Calculated properties

Within r2SCAN and r2SCAN+rVV10, TiBa<sub>2</sub>S<sub>4</sub> (No. 62) is found to have a highest LO frequency of the IR-active modes of 505 1/cm. Within r2SCAN and r2SCAN+rVV10, ordered Cd<sub>0.2</sub>Zn<sub>0.8</sub>Te<sub>0.8</sub>S<sub>0.2</sub> (No. 44) is found to have a highest LO frequency of the IR-active modes of 319 1/cm. graftonite Fe<sub>3</sub>P<sub>2</sub>O<sub>8</sub> was studied in r2SCAN+U and HSE06, where its highest LO frequency of the IR-active modes equals 1170 1/cm. SnRhNb half-Heusler was studied in r2SCAN meta-GGA, where its highest LO frequency of the IR-active modes equals 263 1/cm. Within r2SCAN meta-GGA, Li<sub>2</sub>O (No. 136) is found to have a highest LO frequency of the IR-active modes of 780 1/cm. Within r2SCAN meta-GGA, half-Heusler RhTiSb is found to have a highest LO frequency of the IR-active modes of 279 1/cm. Within r2SCAN meta-GGA, Ca3GaN3 (P63/m) is found to have a highest LO frequency of the IR-active modes of 672 1/cm. Within r2SCAN meta-GGA, Ba7Hf(BO3)6 (R-3) is found to have a highest LO frequency of the IR-active modes of 1349 1/cm. monoclinic K<sub>2</sub>TeCl<sub>6</sub> was studied in r2SCAN and r2SCAN+rVV10, where its highest LO frequency of the IR-active modes equals 299 1/cm. CsMnP (P4/nmm) was studied in r2SCAN+rVV10 and HSE06, where its highest LO frequency of the IR-active modes equals 318 1/cm. ZrLu<sub>2</sub>O<sub>5</sub> (No. 63) was studied in r2SCAN meta-GGA, where its highest LO frequency of the IR-active modes equals 775 1/cm. Within PBEsol+U, Cu<sub>5</sub>Na<sub>2</sub>Si<sub>4</sub>O<sub>14</sub> (No. 2) is found to have a highest LO frequency of the IR-active modes of 1048 1/cm. AuAgF<sub>5</sub> (No. 2) was studied in r2SCAN and HSE06, where its highest LO frequency of the IR-active modes equals 650 1/cm. FeSbS (P21/c) was studied in r2SCAN meta-GGA, where its highest LO frequency of the IR-active modes equals 444 1/cm. Within r2SCAN+U and PBEsol+U, Sn<sub>2</sub>CoO<sub>5</sub> (No. 63) is found to have a highest LO frequency of the IR-active modes of 734 1/cm. Ca5SeS4 (C2/m) was studied in r2SCAN meta-GGA, where its highest LO frequency of the IR-active modes equals 338 1/cm. Within r2SCAN meta-GGA, irarsite (IrAsS) (P213) is found to have a highest LO frequency of the IR-active modes of 393 1/cm. HoOCl (No. 129) was studied in r2SCAN meta-GGA, where its highest LO frequency of the IR-active modes equals 587 1/cm. Li<sub>3</sub>N (No. 191) was studied in r2SCAN meta-GGA (remark: has imaginary modes), where its highest LO frequency of the IR-active modes equals 745 1/cm. Within r2SCAN and r2SCAN+rVV10, Mg<sub>5</sub>CaSb<sub>4</sub> (No. 164) is found to have a highest LO frequency of the IR-active modes of 268 1/cm. BiHSe<sub>2</sub>O<sub>6</sub> (No. 9) was studied in r2SCAN and r2SCAN+rVV10, where its highest LO frequency of the IR-active modes equals 3186 1/cm. La2SeS2 (P-3m1) was studied in r2SCAN and r2SCAN+rVV10, where its highest LO frequency of the IR-active modes equals 316 1/cm. green phase CuY<sub>2</sub>BaO<sub>5</sub> was studied in r2SCAN and HSE06, where its highest LO frequency of the IR-active modes equals 614 1/cm. Within r2SCAN and r2SCAN+rVV10, InBi<sub>3</sub>Te<sub>6</sub> (No. 160) is found to have a highest LO frequency of the IR-active modes of 155 1/cm.